Simulation summary

| Crystal | Symmetry | Case | Functional | Remark | Substitution energy [eV] |
|---|---|---|---|---|---|
| Rh7Ni2 | P-31m | Pt_Ni, 1 in 6 | r2SCAN+rVV10 | - | -0.3 |
| La5SnTe4 | I4/m | Y substituting for La (next to 1 Sn and 5 Te), 1 in 15 | HSE06 hybrid DFT | - | 0.5 |
| WAl5 | P6322 | Pd_Al (site 3 of 3), 1 in 30 | TM | doubtful: it includes the strain energy of another functional's geometry | -0.6 |
| Pd3Ag13 | Amm2 | Zn_Pd (next to 11 Ag and 1 Pd), 1 in 6 | r2SCAN meta-GGA | - | 0.3 |
| HfMoCN | P31m | In substituting for Mo (3-fold site), 1 in 9 | PET-OMAD-S (machine-learned potential) | - | 2.1 |
| Co6Hf2ZrSi6 | Fmmm | Bi substituting for Si (site 2 of 2), 1 in 18 | MS1 | doubtful: it includes the strain energy of another functional's geometry | 3.9 |
| LaCo2 | Fd-3m | Al substituting for Co, 1 in 16 | SevenNet-l3i5 (machine-learned potential) | - | -0.7 |
| NiCuGa4 | Fmmm | Au_Ni, 1 in 4 | GAM | - | 1.5 |
| SnGe3O8 | C2 | Bi_Ge (site 2 of 2), 1 in 6 | PET-OMat-S+D3(BJ) (machine-learned potential) | - | 3.3 |
| In2Al2As3Sb | P3m1 | S substituting for Sb, 1 in 4 | N12 | - | -0.3 |
| WMoS2Te2 | P21/m | Sb_Mo, 1 in 4 | r2SCAN+D3(BJ) | - | 3.9 |
| CuHg2GaTe4 | I-42m | Sb_Te, 1 in 16 | HSE06 hybrid DFT | - | 1.2 |
| YCu3Ga2 | P63/mmc | Si_Ga, 1 in 12 | r2SCAN+D3(BJ)-ATM | - | -0.3 |
| Ca2Ir4NiP3 | P-4m2 | Mn_Ir (site 3 of 3), 1 in 12 | GGA-PBEsol | doubtful: it relaxed to a cell whose proportions differ from the given one's by over 8% | 0.5 |
| TiNb3S6 | P6322 | N_S, 1 in 24 | GGA-PBEsol | - | 0.6 |
| corundum-type In2O3 | R-3c | Lu_In, 1 in 12 | GGA-PBEsol | - | -4.7 |
| GeSe2 | I-42d | Zn substituting for Ge, 1 in 10 | HSE06 hybrid DFT | doubtful: it includes the strain energy of another functional's geometry | 1.8 |
| NaCrF6 | Fm-3m | Sr_Na, 1 in 4 | GGA-PBEsol | - | -4.8 |
| CaTl2O4 | Cmcm | Ba_Ca, 1 in 6 | DFT-LDA | doubtful: it includes the strain energy of another functional's geometry | 0.9 |
| Ge11SiC4 | Pm | B substituting for C (site 1 of 4), 1 in 8 | optB86b-vdW | doubtful: it includes the strain energy of another functional's geometry | -1.3 |
| CoNi8 | I4/mmm | Pt substituting for Ni (next to 1 Co and 11 Ni), 1 in 24 | PET-OMat-S (machine-learned potential) | - | -0.2 |
| Ti3SiC | Cmcm | Mn_Ti (14-fold site), 1 in 18 | GGA-PBEsol | - | 1.2 |
| Hf3NiSi3 | C2/m | Ga_Si (next to 7 Hf, 1 Ni and 1 Si), 1 in 18 | r2SCAN meta-GGA | - | 0.7 |
| MgCdSe2 | P-4m2 | As_Se, 1 in 16 | HSE06 hybrid DFT | - | 2.7 |